Simulation summary

compound, symmetry, functional, field gradient Vzz (Si) [×10²¹ V/m²], field gradient's asymmetry (Si)
magnesium orthosilicate (Mg₂SiO₄), P3̄m1, r²SCAN, -1.99, 0.00